According to PET-MAD-S 1.6+D3(BJ) (machine-learned potential), ZnSbS$_{3}$ [C2/m, No. 12] has a unit cell volume (20 atoms) of 453.6 Å³.